First-principles data

compound	space group	theory	ΔE_ads(OH) at the HSE06 level [eV]
Cu₂GeO₃ (010)	Cc	the study of adsorption in HSE06 (starting from r2SCAN's structures)	0.83